Calculated properties

Q: What does HSE06 give for LiAgIn2Se4 (I-4) (ε_biax = +2% in the (100) plane, all other strains zero)?
A: The computed smallest direct gap is 1.718 eV, the hole mass (harmonic mean over directions) is 0.412 m_e, the energy relative to the unstrained cell is 5.621 meV/atom and the mean in-plane stress, positive in tension is 1.580 GPa.

Task: estimate the GW (G₀W₀@r²SCAN) result for HgI (mercurous iodide) (I4/mmm) (under 1 GPa pressure).
Answer: computed smallest direct gap 2.942 eV